Computed values

DFT-r2SCAN gives Pb3CdRu4O14 (space group C2) a largest local moment of 1.22 μ_B, a magnetic polarization J of 0.00 T, an abs((N_↑ − N_↓)/(N_↑ + N_↓)) at E_F of 0.00 % and a FM stabilisation energy against the most favourable competing order of -113 meV per magnetic atom.
DFT-r2SCAN gives Co7Ge (space group Pm-3) a largest local moment of 2.03 μ_B, a magnetic polarization J of 1.62 T, an abs((N_↑ − N_↓)/(N_↑ + N_↓)) at E_F of 77 % and a FM stabilisation energy against the most favourable competing order of 110 meV per magnetic atom.
r²SCAN+rVV10 predicts that BC9N2 (space group Pm) has a largest local moment of 0.09 μ_B, a magnetic polarization J of 0.02 T and an abs((N_↑ − N_↓)/(N_↑ + N_↓)) at E_F of 4 %.
r²SCAN+U+rVV10 predicts that Fe2In3GaO9 (space group Cmcm) has a largest local moment of 3.86 μ_B, a magnetic polarization J of 0.00 T and a FM stabilisation energy against the most favourable competing order of -145 meV per magnetic atom.
r²SCAN+U gives Y16Mo15O46(SO2) (space group P1) a largest local moment of 1.70 μ_B, a magnetic polarization J of 0.02 T and a FM stabilisation energy against the most favourable competing order of -51 meV per magnetic atom.
DFT-r2SCAN gives SrInRuO5 (space group P2_1/c) a largest local moment of 1.49 μ_B, a magnetic polarization J of 0.00 T and a FM stabilisation energy against the most favourable competing order of -62 meV per magnetic atom.
DFT-r2SCAN gives EuPb (space group P4/mmm) a largest local moment of 6.96 μ_B, a magnetic polarization J of 0.00 T, an abs((N_↑ − N_↓)/(N_↑ + N_↓)) at E_F of 0.00 % and a FM stabilisation energy against the most favourable competing order of -42 meV per magnetic atom.
DFT-r2SCAN predicts that orthorhombic La4Ni3O10 (space group Cmce) (remark: the magnetic order is undecided) has a largest local moment of 1.30 μ_B, a magnetic polarization J of 0.23 T, an abs((N_↑ − N_↓)/(N_↑ + N_↓)) at E_F of 100 % and a FM stabilisation energy against the most favourable competing order of 0.0 meV per magnetic atom.
r²SCAN+U predicts that La4MgFe2O12 (space group R-3) has a largest local moment of 2.62 μ_B, a magnetic polarization J of 0.00 T and a FM stabilisation energy against the most favourable competing order of -10 meV per magnetic atom.
r²SCAN+U gives Ru2VO6 (space group C2/m) a largest local moment of 0.88 μ_B, a magnetic polarization J of 0.13 T and an abs((N_↑ − N_↓)/(N_↑ + N_↓)) at E_F of 95 %.
DFT-r2SCAN predicts that BaRuB (space group P4/nmm) (remark: the magnetic order is undecided) has a largest local moment of 0.10 μ_B, a magnetic polarization J of 0.11 T and an abs((N_↑ − N_↓)/(N_↑ + N_↓)) at E_F of 15 %.
DFT-r2SCAN predicts that Fe2RhPd (space group I4/mmm) has a largest local moment of 3.39 μ_B, a magnetic polarization J of 0.00 T, an abs((N_↑ − N_↓)/(N_↑ + N_↓)) at E_F of 0.00 % and a FM stabilisation energy against the most favourable competing order of -37 meV per magnetic atom.